| Formula | Space group | Functional | ε1 at 633 nm | Imaginary part of the relative permittivity at 633 nm |
|---|---|---|---|---|
| Nb6Ta5Hf | Immm | r²SCAN | -5.6 | 9.4 |